Formula  Symmetry  Theory  Visible light transmittance of a 10 nm film [%]  Spectral width of the indefinite-permittivity range [eV]  Average imaginary part of the interband relative permittivity (800–2500 nm)
Sr2Zn3Al  Fmmm  r2SCAN meta-GGA  59  0.00  32
Cu₂MgP₂  No. 164  r2SCAN meta-GGA  74  0.42  21
Sc2Hf3TaN6  C2/m  r2SCAN meta-GGA  62  0.09  48
ZrScN₂  No. 166  r2SCAN meta-GGA  90  0.00  1.5
Bi₂KCl₈  No. 65  r2SCAN+rVV10  96  1.37  0.01
SnNaS₂  No. 166  r2SCAN meta-GGA  78  0.37  0.00
Sr6RhAu  C2/m  r2SCAN+rVV10  52  0.00  29
Ag₃Mg  No. 194  r2SCAN meta-GGA  43  0.00  24